When a neutral molybdenum antisite on the rhenium site (MoRe) (site 2 of 2) in a sheet of MoReS4 (supercell of 36 atoms) is calculated with DFT (r2SCAN), the height difference Δz between the highest and lowest atoms is 3.211 Å, the average nearest-neighbor outward relaxation at the defect site is 0.031 Å and the maximum host-atom displacement is 0.130 Å.